Computed values

Compound & Space group & Functional & Result \\
\hline
Zn$_6$Sb & P4/mmm & r2SCAN & unscreened Drude plasma frequency ħω_p 8.37 eV; minimum principal-axis bare plasma energy ħω_p,min 8.17 eV; lowest volume plasmon energy E$_p$ 12.93 eV; Q$_{LSP}$ (−ε′/ε″) at 633 nm 1.3; solar absorptance at zero transmittance 20 %; T$_{vis}$ of a 10 nm film 22 % \\
NiAuZn$_6$ & P4/mmm & r2SCAN & unscreened Drude plasma frequency ħω_p 7.75 eV; minimum principal-axis bare plasma energy ħω_p,min 7.03 eV; lowest volume plasmon energy E$_p$ 13.30 eV; Q$_{LSP}$ (−ε′/ε″) at 633 nm 0.62; solar absorptance at zero transmittance 25 %; T$_{vis}$ of a 10 nm film 21 % \\
Mn$_2$Co$_2$RhPtAl$_2$ & P$\bar{4}$m2 & r2SCAN & unscreened Drude plasma frequency ħω_p 3.90 eV; lowest volume plasmon energy E$_p$ 17.83 eV; solar absorptance at zero transmittance 50 %; T$_{vis}$ of a 10 nm film 23 %; energy width ΔE of the hyperbolic window 0.00 eV; absorptive part ε$_2$ of the interband dielectric function averaged from 800 to 2500 nm 18 \\
Th$_6$As$_2$P$_3$S & C2/m & r²SCAN+rVV10 & unscreened Drude plasma frequency ħω_p 4.30 eV; minimum principal-axis bare plasma energy ħω_p,min 3.81 eV; lowest volume plasmon energy E$_p$ 12.78 eV; Q$_{LSP}$ (−ε′/ε″) at 633 nm 0.19; solar absorptance at zero transmittance 46 %; T$_{vis}$ of a 10 nm film 69 % \\
CaScZn$_4$ & Pmmm & r2SCAN & unscreened Drude plasma frequency ħω_p 4.83 eV; minimum principal-axis bare plasma energy ħω_p,min 3.75 eV; lowest volume plasmon energy E$_p$ 12.35 eV; Q$_{LSP}$ (−ε′/ε″) at 633 nm 0.67; solar absorptance at zero transmittance 35 %; T$_{vis}$ of a 10 nm film 38 % \\
SrNi5Sb3 & Cmcm & r2SCAN & unscreened Drude plasma frequency ħω_p 2.81 eV; minimum principal-axis bare plasma energy ħω_p,min 2.27 eV; lowest volume plasmon energy E$_p$ 15.07 eV; Q$_{LSP}$ (−ε′/ε″) at 633 nm 0.36; solar absorptance at zero transmittance 43 %; T$_{vis}$ of a 10 nm film 37 % \\
La$_2$PdGa$_2$ & C2/m & r2SCAN & unscreened Drude plasma frequency ħω_p 2.55 eV; minimum principal-axis bare plasma energy ħω_p,min 1.81 eV; lowest volume plasmon energy E$_p$ 12.47 eV; Q$_{LSP}$ (−ε′/ε″) at 633 nm 0.20; solar absorptance at zero transmittance 43 %; T$_{vis}$ of a 10 nm film 33 % \\
SrCaMg4Pt2 & Amm2 & r2SCAN & unscreened Drude plasma frequency ħω_p 4.39 eV; minimum principal-axis bare plasma energy ħω_p,min 3.50 eV; lowest volume plasmon energy E$_p$ 7.79 eV; Q$_{LSP}$ (−ε′/ε″) at 633 nm 0.95; solar absorptance at zero transmittance 32 %; T$_{vis}$ of a 10 nm film 40 % \\
La4Cu & I4/m & r2SCAN & unscreened Drude plasma frequency ħω_p 3.04 eV; lowest volume plasmon energy E$_p$ 10.63 eV; Q$_{LSP}$ (−ε′/ε″) at 633 nm 0.47; solar absorptance at zero transmittance 34 %; T$_{vis}$ of a 10 nm film 21 %; energy width ΔE of the hyperbolic window 0.00 eV \\
La$_2$AuZn$_3$Al$_4$ & P$\bar{4}$m2 & r2SCAN & unscreened Drude plasma frequency ħω_p 4.59 eV; minimum principal-axis bare plasma energy ħω_p,min 4.12 eV; lowest volume plasmon energy E$_p$ 13.04 eV; Q$_{LSP}$ (−ε′/ε″) at 633 nm 0.04; solar absorptance at zero transmittance 40 %; T$_{vis}$ of a 10 nm film 20 % \\
La2MgAg4Sn3 & P-4m2 & r2SCAN & unscreened Drude plasma frequency ħω_p 3.66 eV; minimum principal-axis bare plasma energy ħω_p,min 3.25 eV; lowest volume plasmon energy E$_p$ 11.26 eV; solar absorptance at zero transmittance 45 %; T$_{vis}$ of a 10 nm film 27 %; energy width ΔE of the hyperbolic window 0.00 eV \\
SrRhBi$_2$ & Immm & r²SCAN+rVV10 & unscreened Drude plasma frequency ħω_p 3.14 eV; minimum principal-axis bare plasma energy ħω_p,min 2.77 eV; lowest volume plasmon energy E$_p$ 12.93 eV; solar absorptance at zero transmittance 48 %; T$_{vis}$ of a 10 nm film 31 %; energy width ΔE of the hyperbolic window 0.00 eV \\
LaPd2Cu3 & P6/mmm & r2SCAN & unscreened Drude plasma frequency ħω_p 3.54 eV; minimum principal-axis bare plasma energy ħω_p,min 3.31 eV; lowest volume plasmon energy E$_p$ 7.08 eV; Q$_{LSP}$ (−ε′/ε″) at 633 nm 0.24; solar absorptance at zero transmittance 36 %; T$_{vis}$ of a 10 nm film 28 % \\
ordered TiFeNiGa$_{0.5}$Al$_{0.5}$ & P$\bar{4}$m2 & r2SCAN & unscreened Drude plasma frequency ħω_p 3.41 eV; lowest volume plasmon energy E$_p$ 16.43 eV; solar absorptance at zero transmittance 47 %; T$_{vis}$ of a 10 nm film 21 %; energy width ΔE of the hyperbolic window 0.00 eV; absorptive part ε$_2$ of the interband dielectric function averaged from 800 to 2500 nm 28 \\
Sc$_4$Ru$_3$Sn & R$\bar{3}$m & r2SCAN & unscreened Drude plasma frequency ħω_p 3.79 eV; minimum principal-axis bare plasma energy ħω_p,min 3.58 eV; lowest volume plasmon energy E$_p$ 13.45 eV; Q$_{LSP}$ (−ε′/ε″) at 633 nm 0.05; solar absorptance at zero transmittance 45 %; T$_{vis}$ of a 10 nm film 32 % \\
Y2Pd5Cu2Zn & P4/mbm & r2SCAN & unscreened Drude plasma frequency ħω_p 3.36 eV; minimum principal-axis bare plasma energy ħω_p,min 2.71 eV; lowest volume plasmon energy E$_p$ 10.16 eV; Q$_{LSP}$ (−ε′/ε″) at 633 nm 0.25; solar absorptance at zero transmittance 39 %; T$_{vis}$ of a 10 nm film 24 % \\
Y$_2$Rh$_9$B$_6$ & P6/mmm & r2SCAN & unscreened Drude plasma frequency ħω_p 3.59 eV; minimum principal-axis bare plasma energy ħω_p,min 3.42 eV; lowest volume plasmon energy E$_p$ 16.74 eV; solar absorptance at zero transmittance 49 %; T$_{vis}$ of a 10 nm film 30 %; energy width ΔE of the hyperbolic window 0.00 eV \\
Ca$_2$MgZn$_2$ & C2/c & r2SCAN & unscreened Drude plasma frequency ħω_p 4.07 eV; minimum principal-axis bare plasma energy ħω_p,min 3.35 eV; lowest volume plasmon energy E$_p$ 10.60 eV; Q$_{LSP}$ (−ε′/ε″) at 633 nm 2.1; solar absorptance at zero transmittance 21 %; T$_{vis}$ of a 10 nm film 46 % \\
Sc$_6$Al$_2$ON & Fm$\bar{3}$m & r2SCAN & unscreened Drude plasma frequency ħω_p 3.29 eV; lowest volume plasmon energy E$_p$ 0.73 eV; above-plasmon transparency window width 0.07 eV; solar absorptance at zero transmittance 51 %; T$_{vis}$ of a 10 nm film 18 %; absorptive part ε$_2$ of the interband dielectric function averaged from 800 to 2500 nm 7.3 \\
Nb$_3$MoGa & Imma & r2SCAN & unscreened Drude plasma frequency ħω_p 2.80 eV; minimum principal-axis bare plasma energy ħω_p,min 2.45 eV; lowest volume plasmon energy E$_p$ 10.54 eV; Q$_{LSP}$ (−ε′/ε″) at 633 nm 0.03; solar absorptance at zero transmittance 36 %; T$_{vis}$ of a 10 nm film 12 % \\
ZrTaCr$_4$ & F$\bar{4}$3m & r2SCAN & unscreened Drude plasma frequency ħω_p 4.43 eV; lowest volume plasmon energy E$_p$ 10.51 eV; solar absorptance at zero transmittance 38 %; T$_{vis}$ of a 10 nm film 9 %; absorptive part ε$_2$ of the interband dielectric function averaged from 800 to 2500 nm 31 \\
Y$_2$Pt$_6$GaB & R$\bar{3}$m & r2SCAN & unscreened Drude plasma frequency ħω_p 3.03 eV; minimum principal-axis bare plasma energy ħω_p,min 2.79 eV; solar absorptance at zero transmittance 44 %; T$_{vis}$ of a 10 nm film 20 %; energy width ΔE of the hyperbolic window 0.00 eV; absorptive part ε$_2$ of the interband dielectric function averaged from 800 to 2500 nm 33 \\
Mg$_2$Ir$_3$Sn$_2$ & R$\bar{3}$m & r2SCAN & unscreened Drude plasma frequency ħω_p 4.77 eV; minimum principal-axis bare plasma energy ħω_p,min 2.69 eV; lowest volume plasmon energy E$_p$ 18.72 eV; solar absorptance at zero transmittance 44 %; T$_{vis}$ of a 10 nm film 27 %; energy width ΔE of the hyperbolic window 0.00 eV \\
MnNiPdGa & F-43m & r2SCAN & unscreened Drude plasma frequency ħω_p 6.83 eV; lowest volume plasmon energy E$_p$ 14.26 eV; Q$_{LSP}$ (−ε′/ε″) at 633 nm 0.18; solar absorptance at zero transmittance 38 %; T$_{vis}$ of a 10 nm film 35 %; absorptive part ε$_2$ of the interband dielectric function averaged from 800 to 2500 nm 9.2 \\
TiW & Pmmn & r2SCAN & unscreened Drude plasma frequency ħω_p 4.77 eV; minimum principal-axis bare plasma energy ħω_p,min 3.04 eV; lowest volume plasmon energy E$_p$ 15.46 eV; Q$_{LSP}$ (−ε′/ε″) at 633 nm 0.01; solar absorptance at zero transmittance 38 %; T$_{vis}$ of a 10 nm film 19 % \\
NbFe$_4$Au & F$\bar{4}$3m & r2SCAN & unscreened Drude plasma frequency ħω_p 3.47 eV; Q$_{LSP}$ (−ε′/ε″) at 633 nm 0.00; solar absorptance at zero transmittance 39 %; T$_{vis}$ of a 10 nm film 18 %; absorptive part ε$_2$ of the interband dielectric function averaged from 800 to 2500 nm 52 \\
ScHfCu$_2$Sn$_2$ & P3m1 & r2SCAN & unscreened Drude plasma frequency ħω_p 2.92 eV; minimum principal-axis bare plasma energy ħω_p,min 2.74 eV; lowest volume plasmon energy E$_p$ 14.11 eV; solar absorptance at zero transmittance 50 %; T$_{vis}$ of a 10 nm film 23 %; energy width ΔE of the hyperbolic window 0.00 eV \\
Sr2Au6Ga & Fm-3m & r2SCAN & unscreened Drude plasma frequency ħω_p 6.01 eV; lowest volume plasmon energy E$_p$ 11.01 eV; Q$_{LSP}$ (−ε′/ε″) at 633 nm 0.33; solar absorptance at zero transmittance 30 %; T$_{vis}$ of a 10 nm film 23 %; absorptive part ε$_2$ of the interband dielectric function averaged from 800 to 2500 nm 28 \\
La$_2$Pd$_4$Sn$_3$Bi & P$\bar{4}$m2 & r2SCAN & unscreened Drude plasma frequency ħω_p 4.29 eV; minimum principal-axis bare plasma energy ħω_p,min 2.85 eV; lowest volume plasmon energy E$_p$ 11.94 eV; Q$_{LSP}$ (−ε′/ε″) at 633 nm 0.35; solar absorptance at zero transmittance 41 %; T$_{vis}$ of a 10 nm film 40 % \\
Pt$_2$Ag$_3$Au$_3$ & Immm & r2SCAN & unscreened Drude plasma frequency ħω_p 6.42 eV; minimum principal-axis bare plasma energy ħω_p,min 6.16 eV; lowest volume plasmon energy E$_p$ 22.21 eV; Q$_{LSP}$ (−ε′/ε″) at 633 nm 0.86; solar absorptance at zero transmittance 30 %; T$_{vis}$ of a 10 nm film 31 % \\
Co₂CeGe₂ & I4/mmm, no. 139 & r2SCAN & unscreened Drude plasma frequency ħω_p 3.66 eV; minimum principal-axis bare plasma energy ħω_p,min 3.42 eV; lowest volume plasmon energy E$_p$ 15.91 eV; solar absorptance at zero transmittance 49 %; T$_{vis}$ of a 10 nm film 37 %; energy width ΔE of the hyperbolic window 0.00 eV \\
ScMg$_4$Ag$_5$ & P4/mmm & r2SCAN & unscreened Drude plasma frequency ħω_p 6.35 eV; minimum principal-axis bare plasma energy ħω_p,min 5.84 eV; lowest volume plasmon energy E$_p$ 9.15 eV; Q$_{LSP}$ (−ε′/ε″) at 633 nm 0.76; solar absorptance at zero transmittance 24 %; T$_{vis}$ of a 10 nm film 28 % \\